Computed values

- ruthenium tetroxide (C2/c): PET-MAD-S 1.6+D3(BJ) (machine-learned potential) conventional cell volume 303.4 Å³, number of atoms in the cell 20, volume per atom 15.17 Å³
- Pb5NiHo (Cmcm): r2SCAN meta-GGA conventional cell volume 3805 Å³, number of formula units Z 20
- PdAu2In (P4/mmm): DFT (PBEsol) conventional cell volume 68.07 Å³, number of atoms in the cell 4
- HfTi3CN3 (Amm2): DFT (PBEsol) conventional cell volume (16 atoms) 160.3 Å³, volume per atom 10.02 Å³
- ScY3Ge4 (Cm): AM05 conventional cell volume (16 atoms) 340.7 Å³
- NaCuHgSnSe4 (I-4): SOGGA conventional cell volume (16 atoms) 426.8 Å³, volume per atom 26.68 Å³
- Ir5Co (P-62m): r2SCAN meta-GGA conventional cell volume 82.74 Å³, number of atoms in the cell 6
- GaZnSc2 (P4/mmm): DFT (PBEsol) conventional cell volume 71.99 Å³, number of formula units Z 1
- SnIn2Ni3 (P6/mmm): DFT (PBEsol) conventional cell volume (6 atoms) 100.4 Å³, volume per atom 16.73 Å³
- Al2K2O2TeS (Pmm2): SevenNet-0 (machine-learned potential) conventional cell volume (Z = 1) 182.6 Å³
- Ru3LaB2 (P6/mmm): PET-OMat-S (machine-learned potential) conventional cell volume 82.19 Å³, number of atoms in the cell 6
- Rh2BaF12 (P-1): r²SCAN+rVV10 conventional cell volume (Z = 1) 200.1 Å³